Computed values

| compound | symmetry | case | method | remark | result |
|---|---|---|---|---|---|
| VCrRh | No. 129 | - | r2SCAN | - | permittivity at 633 nm (ε1) 8.1; permittivity at 633 nm (ε2) 37 |
| TaCoSi | No. 216 | on the lattice of WCoSi | WC | - | magnetic moment 0.00 μB per atom |
| CuAl<sub>2</sub>AsSe<sub>2</sub> | No. 119 | at 300 K | r2SCAN | - | cubic forces at classical thermal displacements percent of harmonic 19; four phonon percent of heat carrying phonons scattering 16; tunnelling percent of conductivity 1 |
| Rh<sub>2</sub>RuO<sub>6</sub> | No. 136 | - | r2SCAN | - | plasma frequency 2.04 eV; rms Fermi velocity 2.11 ×10⁵ m/s; resistivity times mean free path 27.5 ×10⁻¹⁶ Ω m²; lowest plasma frequency 1.79 eV; highest plasma frequency 2.15 eV; resistivity times mean free path along best axis 25.7 ×10⁻¹⁶ Ω m² |
| Cr<sub>2</sub>RhTe<sub>4</sub> | No. 43 | - | r2SCAN | - | states at Fermi level with spin-orbit coupling 0.36 per eV per atom |
| BaNd<sub>2</sub>O<sub>4</sub> | No. 62 | - | r²SCAN shifted to the HSE06 gap | 4f levels left out | onset of direct absorption at 1 per μm 5.00 eV; calculated onset above band gap 0.45 eV; onset of direct absorption at 10 per μm 5.78 eV; direct absorption at 589 nm 0.00 per μm; efficiency of an ideal solar cell 0.5 μm thick by direct absorption 0.0 % |
| BaMg<sub>2</sub>P<sub>2</sub> | No. 164 | - | r²SCAN+rVV10 | - | highest mode slope 4.8 cm-1/GPa; highest mode Gruneisen parameter 0.86; least Gruneisen parameter of modes from 50 cm-1 0.8; bulk modulus 56 GPa |
| Zr3NiIr2Ga3 | P-62m | - | r2SCAN | metallic, and in good metals electrons carry most of the heat | bulk over shear modulus 2.45; longitudinal sound speed 5.03 km/s; transverse sound speed 2.59 km/s; mean sound speed 2.90 km/s; Debye temperature 338 K; minimum lattice thermal conductivity 0.87 W/(m K) |
| vanadium oxydibromide | No. 71 | freestanding sheet, 1 layer | r²SCAN+D3(BJ) | - | cleavage energy 0.27 J/m² |
| RbLiPdF<sub>6</sub> | No. 149 | - | r²SCAN shifted to the HSE06 gap | - | onset of direct absorption at 1 per μm 4.64 eV; calculated onset above band gap 0.04 eV; onset of direct absorption at 10 per μm 4.75 eV; direct absorption at 589 nm 0.00 per μm; efficiency of an ideal solar cell 0.5 μm thick by direct absorption 0.0 % |
| InTi<sub>3</sub>Se<sub>6</sub> | No. 164 | - | r²SCAN+rVV10 | elastically unstable | density 5.43 g/cm³ |
| NaCaHgSb | No. 216 | - | r2SCAN | - | volume 27.1 Å³ per atom |
| YAgSe<sub>2</sub> | No. 113 | - | r2SCAN | - | mean phonon frequency (Ag) 72 cm-1; mean phonon frequency (Y) 131 cm-1; mean phonon frequency (Se) 137 cm-1 |
| arsenopyrite-type RuSbTe | - | - | r2SCAN | - | formation energy -0.38 eV per atom |
| Ti<sub>2</sub>IrSe<sub>6</sub> | No. 12 | 193Ir Mössbauer spectroscopy | r²SCAN+rVV10 | - | isomer shift against Ir metal (Ir) -0.89 mm/s |
| MnZrSe<sub>3</sub> | No. 11 | - | r²SCAN+rVV10 | - | gap slope with pressure -74.1 meV/GPa; calculated gap slope with log volume 3.58 eV; calculated least direct gap slope with log volume 4.12 eV; log moment slope with log volume 0.19; hydrostatic bulk modulus 48.3 GPa |